## Co3HfSc2 [No. 123]
MACE-MPA-0 (machine-learned potential) results
volume of the conventional unit cell: 92.58 Å³
number of atoms in the cell: 6

## Pb2SrBaO6 [No. 44]
r²SCAN results
cell volume V: 306.5 Å³
number of formula units Z: 2
volume per atom: 15.32 Å³